Formula  Symmetry  Theory  Result
Cs1 P3 Rb1  Fmmm, No. 69  r2SCAN+rVV10  electron mass parallel to the c-axis 0.38 m₀; effective electron mass in the b direction 0.75 m₀; effective electron mass in the a direction 2.4 m₀
C20H13ClO3  P-1  r2SCAN+rVV10  effective mass of electrons at an angle of 20° to the normal of the (100) plane 6.3 m₀; electron effective mass along an axis tilted 6 degrees from [011̄] 11 m₀; electron effective mass along an axis tilted 5 degrees from [11̄1̄] 34 m₀
Ac3 Bi1 Rb4 S8  R3̄m, No. 166  r2SCAN+rVV10  conduction-band effective mass parallel to the ab plane 0.55 m₀; electron mass parallel to the c-axis 0.89 m₀
C₉H₁₅N₃O₆S  P1̄, No. 2  r2SCAN+rVV10  electron effective mass at 2° from the a axis 1.3 m₀; electron effective mass along an axis tilted 9 degrees from [11̄1̄] 16 m₀; electron effective mass along an axis tilted 9 degrees from [011̄] 38 m₀
triclinic CuWO4  P-1  r²SCAN  effective electron mass at 15° to the b* axis 3.8 m₀; effective mass of electrons at an angle of 41° to the normal of the (100) plane 7.3 m₀; electron effective mass at 41° from the a axis 28 m₀
NdCuOSe  P4/nmm  r²SCAN  conduction-band effective mass parallel to the ab plane 0.28 m₀; electron mass parallel to the c-axis 0.42 m₀
Eu1 O8 Rb3 V2  P3̄m1, No. 164  r²SCAN  conduction-band effective mass parallel to the ab plane 13 m₀
Ca6 N2 Te3  R3̄c, No. 167  r2SCAN+rVV10  conduction-band effective mass parallel to the ab plane 1.7 m₀; electron mass parallel to the c-axis 0.78 m₀
Bi3 Mn1 O7  Pm, No. 6  r2SCAN+U  effective mass of electrons at an angle of 6° to the normal of the (100) plane 0.63 m₀; effective electron mass in the b direction 1.4 m₀; electron mass 6° off the c-axis 4.7 m₀
C₁₆H₁₈  C2/c, No. 15  r2SCAN+rVV10  effective electron mass in the b direction 1.3 m₀; electron effective mass at 20° from the a axis 2.7 m₀; electron effective mass at 20° from c* 5.2 m₀
ScCmGe2O7  C2  r²SCAN  electron effective mass along an axis tilted 19 degrees from [101̄] 0.40 m₀; effective mass of electrons in the [101] direction 0.45 m₀; effective electron mass in the b direction 0.46 m₀
C₁₂H₂₆S₂  P1̄, No. 2  r2SCAN+rVV10  electron effective mass at 14° from the a axis 1.1 m₀; effective electron mass at 15° to the b* axis 2.1 m₀
H2 In1 O6 Pu1  P1̄, No. 2  r²SCAN  electron effective mass along an axis tilted 9 degrees from [11̄0] 5.8 m₀; electron effective mass along an axis tilted 13 degrees from [111̄] 11 m₀; electron mass 3° off the c-axis 12 m₀
C11H14BrNO3  P21  r2SCAN+rVV10  effective electron mass in the b direction 5.4 m₀
As1 Ce2 N1 O1  P3m1, No. 156  r²SCAN  conduction-band effective mass parallel to the ab plane 11 m₀; electron mass parallel to the c-axis 5.5 m₀
C₉H₈N₄  P4₂/n, No. 86  r2SCAN+rVV10  conduction-band effective mass parallel to the ab plane 1.8 m₀; electron mass parallel to the c-axis 3.7 m₀
C₁₀H₈N₄  P1̄, No. 2  r2SCAN+rVV10  effective electron mass in the a direction 2.5 m₀; effective electron mass at 2° to the b* axis 12 m₀; electron effective mass at 3° from c* 29 m₀
Co1 F4 Tl1  C2/c, No. 15  r2SCAN+U  electron effective mass at 7° from the a axis 21 m₀; effective electron mass in the b direction 32 m₀
TlBrF  Pm  r2SCAN+rVV10  effective electron mass in the b direction 0.59 m₀; electron effective mass at 16° from c* 1.0 m₀; electron effective mass at 16° from the a axis 4.7 m₀
F6 K1 Os1 Tl1  C2, No. 5  r²SCAN  electron mass 23° off the c-axis 12 m₀; electron effective mass along an axis tilted 15 degrees from [101] 24 m₀
Ba1 O10 Si3 Y2  P2₁/m, No. 11  r²SCAN  effective mass of electrons at an angle of 35° to the normal of the (100) plane 0.44 m₀; electron mass 35° off the c-axis 0.51 m₀; effective electron mass in the b direction 0.52 m₀
F1 Li2 N2 Ta1  Pmmn, No. 59  r²SCAN  effective electron mass in the b direction 0.27 m₀; effective electron mass in the a direction 1.5 m₀
MgZnSe2  Pmn21  r2SCAN+rVV10  effective electron mass in the a direction 0.17 m₀; electron mass parallel to the c-axis 0.19 m₀; effective electron mass in the b direction 0.19 m₀
As2 Ba2 Cu1 O8  C2/m, No. 12  r²SCAN  effective electron mass in the b direction 4.5 m₀; electron effective mass at 2° from the a axis 18 m₀
NaCuF4  P21/c  r²SCAN  electron effective mass along an axis tilted 14 degrees from [101] 7.5 m₀; effective electron mass in the b direction 13 m₀; electron effective mass along an axis tilted 8 degrees from [101̄] 21 m₀
C₅H₆N₂O₂S  P1̄, No. 2  r2SCAN+rVV10  electron effective mass along an axis tilted 11 degrees from [101̄] 1.4 m₀; effective mass of electrons at an angle of 32° to the normal of the (100) plane 3.1 m₀; electron effective mass m_e* (6° off the b-axis) 8.7 m₀
C₉H₁₃ClN₂O₆  P2₁, No. 4  r2SCAN+rVV10  effective electron mass in the b direction 2.7 m₀
Ba3 Co1 O9 Sn2  P3̄m1, No. 164  r2SCAN+U  conduction-band effective mass parallel to the ab plane 3.2 m₀; electron mass parallel to the c-axis 24 m₀
Au1 Br2 Cl4 Cu1 Rb2  I4/mmm, No. 139  r2SCAN+rVV10  conduction-band effective mass parallel to the ab plane 0.17 m₀
Al2 As1 Cu1 Se2  I4̄m2, No. 119  r²SCAN  conduction-band effective mass parallel to the ab plane 0.20 m₀; electron mass parallel to the c-axis 0.39 m₀
C₇H₈ClNO₃S  Cc, No. 9  r2SCAN+rVV10  electron effective mass at 17° from c* 2.4 m₀; electron effective mass at 17° from the a axis 3.5 m₀; effective electron mass in the b direction 44 m₀
Cd2 K3 O6 Os1  C2/m, No. 12  r²SCAN  effective electron mass in the a direction 0.60 m₀; effective electron mass in the b direction 9.3 m₀